r²SCAN+rVV10 gives BiCuTe (space group Pnma) a cell volume (12 atoms) of 354.6 Å³.
PBEsol gives CuTi3 (space group Fm-3m, cubic) a unit-cell volume (Z = 4) of 238.9 Å³.
PET-OMat-S (machine-learned potential) predicts that TiBi2AlO6 (space group R3) has a unit cell volume (hexagonal axes, 30 atoms) of 364.7 Å³.
PBEsol predicts that Ac2La4O8IBr (space group I4/mmm) has a volume of the conventional unit cell of 657.4 Å³ and a number of formula units Z of 2.
r²SCAN+rVV10 gives K12As4O17 (space group P1, triclinic) a unit-cell volume of 567.9 Å³, a number of formula units Z of 1 and a volume per atom of 17.21 Å³.
PET-OMat-S (machine-learned potential) gives NbB3 (space group R-3m, rhombohedral) a conventional cell volume (hexagonal axes) of 218.3 Å³ and a number of atoms in the cell of 24.
r2SCAN gives HfCuTlS3 (space group Pnma, orthorhombic) a cell volume (24 atoms) of 516.0 Å³ and a volume per atom of 21.50 Å³.
r2SCAN predicts that VLuSr2O6 (space group Cmc2_1, orthorhombic) has a conventional cell volume (40 atoms) of 613.6 Å³.
PBEsol predicts that PbF2 (space group P4_12_12, tetragonal) has a conventional cell volume (12 atoms) of 212.3 Å³.
PBEsol gives Ga2Al3Sb5 (space group Imm2) a cell volume V of 581.0 Å³, a number of formula units Z of 2 and a volume per atom of 29.05 Å³.
PBEsol predicts that Cu2AlGaSeTe3 (space group Cm) has a unit cell volume (32 atoms) of 816.9 Å³ and a volume per atom of 25.53 Å³.
PBE gives In (space group R-3m, rhombohedral) a unit cell volume (hexagonal axes, 3 atoms) of 82.60 Å³ and a volume per atom of 27.53 Å³.
LDA gives CuNpAsO (space group P4/nmm, tetragonal) a conventional cell volume of 115.8 Å³ and a number of formula units Z of 2.
r2SCAN predicts that PdZnO3 (space group R-3, rhombohedral) has a unit cell volume (hexagonal axes) of 317.7 Å³, a number of atoms in the cell of 30 and a volume per atom of 10.59 Å³.
PBEsol gives Au2YSi2 (space group I4/mmm, tetragonal) a conventional cell volume (Z = 2) of 179.9 Å³.
bond-order (force field) gives ZnCdTe2 (space group R3m, rhombohedral) a cell volume (hexagonal axes) of 368.0 Å³, a number of formula units Z of 3 and a volume per atom of 30.67 Å³.
HSE06 predicts that Ag3Pt5 (space group Cmmm, orthorhombic) has a unit cell volume of 254.0 Å³ and a number of atoms in the cell of 16.
PET-OMAD-S (machine-learned potential) predicts that Zn4Pt4La3 (space group Immm, orthorhombic) has a volume of the conventional unit cell of 438.4 Å³, a number of atoms in the cell of 22 and a volume per atom of 19.93 Å³.
r2SCAN predicts that CrAcAsF (space group P4/nmm, tetragonal) has a unit cell volume of 159.1 Å³ and a number of formula units Z of 2.
PET-OMat-S (machine-learned potential) gives ordered Sc0.5Al0.5N (space group Pna2_1, orthorhombic) a cell volume V of 197.7 Å³ and a number of atoms in the cell of 16.
r²SCAN+U gives InCoBaO4 (space group P2_1, monoclinic) a volume of the conventional unit cell of 556.9 Å³ and a number of formula units Z of 6.
AM05 predicts that ordered SrTe2.5Se0.5 (space group Cmm2, orthorhombic) has a unit-cell volume (16 atoms) of 504.1 Å³.
RPBE gives Al2Zn3Pt3 (space group R3m, rhombohedral) a cell volume V (hexagonal axes) of 407.1 Å³ and a number of formula units Z of 3.
MACE-MPA-0 (machine-learned potential) gives Ta2N2SO (space group P-1, triclinic) a volume of the unit cell of 151.2 Å³ and a number of formula units Z of 2.